Within r²SCAN+rVV10, Na2GaAlTe4 (space group #82) is found to have a modulus of the aluminum nuclear quadrupole coupling e²Qq/h of 4.52 MHz, a highest pure quadrupole resonance frequency of aluminum of 1.36 MHz, an electric field gradient (EFG) Vzz at tellurium nuclei of -30.4 ×10²¹ V/m² and a quadrupole asymmetry parameter for tellurium of 0.97.
Within r2SCAN meta-GGA, Ti3CBi (space group #63) is found to have a plasma energy ħω_p of 3.00 eV, a vF,rms of 3.15 ×10⁵ m/s, a resistivity–mean free path product (ρλ) of 18.0 ×10⁻¹⁶ Ω m², a smallest intraband plasma frequency of 1.78 eV, a maximum plasma frequency of 4.03 eV and a product of resistivity and electron mean free path along the most favourable axis of 10.4 ×10⁻¹⁶ Ω m².
Within r²SCAN+rVV10, PbSe(110) [Fm-3m] on an InP(110) [F-43m] substrate is found to have a work of separation per unit area of 0.98 J m⁻², a minimum interfacial distance of 2.70 Å and an interface dipole barrier of -0.56 eV.
Within mBEEF, LuHfGe4 (space group #6) is found to have a V/N of 18.3 Å^3/atom.